Computed values

At the r²SCAN+rVV10 level, Hg2USe2 [C2/m] shows a cell volume (10 atoms) of 282.6 Å³. At the DFT (r2SCAN) level, Ga1 O4 V1 [Fd-3m] shows a cell volume V (Z = 8) of 550.6 Å³. According to DFT (r2SCAN), Cu7Al3 [C2/m] has a conventional cell volume (20 atoms) of 245.0 Å³. At the hybrid DFT (HSE06) level, Rh1 Sn2 [I4/mcm] shows a unit cell volume of 232.6 Å³, a number of atoms in the cell of 12 and a volume per atom of 19.38 Å³. At the DFT-PBEsol level, K1 O1 Se1 Ti1 [Pmm2] shows a conventional cell volume of 92.57 Å³, a number of atoms in the cell of 4 and a volume per atom of 23.14 Å³. According to DFT (r2SCAN), B6 Co21 Ta2 [Fm-3m] has a unit cell volume (116 atoms) of 1141 Å³ and a volume per atom of 9.840 Å³. According to vdW-DF-C09, Ge1 O4 Sn1 [Cmmm] has a volume of the conventional unit cell of 133.8 Å³ and a number of atoms in the cell of 12. At the DFT-PBEsol level, Hf4 Li1 Na1 O12 Sc2 [Pm] shows a unit cell volume of 231.3 Å³ and a number of atoms in the cell of 20. According to r²SCAN+rVV10, NaSi2O4(OH) [P21] has a cell volume V of 220.5 Å³ and a number of atoms in the cell of 18. At the MEAM (force field) level, Co1 Pt1 [Pm-3m] shows a unit cell volume of 26.34 Å³ and a number of formula units Z of 1. According to r²SCAN+U+rVV10, Ni2 O14 Re2 Te1 Ti1 [P-31c] has a unit-cell volume of 515.2 Å³ and a number of formula units Z of 2. At the r²SCAN+D3(BJ) level, Be4Se3S [I4mm] shows a cell volume of 285.0 Å³, a number of formula units Z of 2 and a volume per atom of 17.81 Å³. According to DFT-PBEsol, Ta [Im-3m] has a unit cell volume (2 atoms) of 35.29 Å³ and a volume per atom of 17.65 Å³. At the DFT (LDA) level, Ga4PAs2Sb [R3m] shows a unit cell volume (hexagonal axes) of 548.2 Å³ and a number of formula units Z of 3. At the DFT (r2SCAN) level, S1 Se2 Sn4 Te1 [R3m] shows a cell volume V (hexagonal axes) of 680.3 Å³ and a number of formula units Z of 3. According to PET-OMAD-S (machine-learned potential), ZrAgAl [P-62m] has a unit-cell volume (Z = 3) of 164.6 Å³ and a volume per atom of 18.29 Å³. According to DFT (r2SCAN), C2 Hf3 Zn1 [P63/mmc] has a volume of the conventional unit cell of 181.0 Å³, a number of formula units Z of 2 and a volume per atom of 15.08 Å³. According to PET-OMat-S (machine-learned potential), Al1 C1 Ta2 [R3m] has a unit cell volume (hexagonal axes, Z = 3) of 174.3 Å³ and a volume per atom of 14.53 Å³. According to DFT (r2SCAN), Heusler TiCu2Al has a cell volume (16 atoms) of 214.3 Å³. According to PET-OMat-S (machine-learned potential), Ru1 Se1 Te1 [P2/m] has a unit cell volume (6 atoms) of 127.4 Å³ and a volume per atom of 21.23 Å³. At the SCAN level, Cd1 Na1 Rb1 S4 Sn1 [I-4] shows a volume of the unit cell (Z = 2) of 435.7 Å³. According to MS-B86bl, Hf1 Sb2 [I4/mcm] has a cell volume V of 280.4 Å³ and a number of atoms in the cell of 12. At the r²SCAN+rVV10 level, As3 Rh1 [Im-3] shows a conventional cell volume of 608.3 Å³, a number of atoms in the cell of 32 and a volume per atom of 19.01 Å³. At the DFT-PBEsol level, Fr1 K1 Na1 P1 [P-3m1] shows a unit cell volume of 298.3 Å³, a number of atoms in the cell of 8 and a volume per atom of 37.29 Å³.